{"compound": "ZrO2(210) (Pca21)/YTaO4(001) (P2/c)", "method": "r2SCAN+rVV10", "separation work [J/m^2]": 1.85, "shortest distance across the interface [Å]": 2.14, "interfacial dipole [eV]": -0.548}